Calculated properties

Formula, Symmetry, Theory, Result
IrGaGe2, Cmcm, r2SCAN+SOC, unit-cell volume (Z = 4) 264.2 Å³
Mo3TiC2Ge2, P3m1, DFT-HSE06, unit-cell volume 104.2 Å³; number of formula units Z 1; volume per atom 13.03 Å³
BiNi2AlO6, Pbcm, r2SCAN+U+rVV10, unit-cell volume (Z = 4) 405.2 Å³; volume per atom 10.13 Å³
TaMoPt2Al4, Pmmm, DFT-PBEsol, unit-cell volume (8 atoms) 120.6 Å³
CuCN2, Cmcm, SevenNet-l3i5 (machine-learned potential), unit-cell volume 186.5 Å³; number of atoms in the cell 16; volume per atom 11.66 Å³
TiSn3S3Se5, Pm, PET-OMat-S+D3(BJ) (machine-learned potential), unit-cell volume (12 atoms) 282.0 Å³; volume per atom 23.50 Å³
double perovskite barium ferromolybdate, -, DFT-r2SCAN, unit-cell volume (40 atoms) 525.3 Å³; volume per atom 13.13 Å³
Cu2CdTiSe4, Amm2, DFT-PBEsol, unit-cell volume (Z = 2) 366.1 Å³
TiAu4, I4/m, MACE-MPA-0 (machine-learned potential), unit-cell volume (10 atoms) 174.2 Å³; volume per atom 17.42 Å³
NaAlS2, P-3m1, r2SCAN+rVV10, unit-cell volume 70.72 Å³; number of atoms in the cell 4
ZrSi2N4, Cc, GFN1-xTB (tight binding), unit-cell volume 328.7 Å³; number of atoms in the cell 28
AgAu4Pd, P-6m2, PET-MAD-S 1.6 (machine-learned potential), unit-cell volume 105.4 Å³; number of formula units Z 1; volume per atom 17.56 Å³